First-principles data

Formula  Symmetry  Method  Result
Ga7As6Sb  R3m, No. 160  PET-OMAD-S+D3(BJ) (machine-learned potential)  lowest q = 0 optical phonon frequency ν_opt (minus sign if imaginary) 30.32 cm^-1; direction-averaged lattice contribution to the thermal conductivity at 300 K 17.01 W/(m K); lattice contribution to the thermal conductivity normal to the c axis at 300 K 18.60 W/(m K); c-axis lattice thermal conductivity at 300 K 13.84 W/(m K); average κL at 300 K (isotopically pure) 17.27 W/(m K)
SrBiAgSe3  Cmcm, No. 63  MACE-MPA-0 (machine-learned potential)  lowest q = 0 optical phonon frequency ν_opt (minus sign if imaginary) -31.52 cm^-1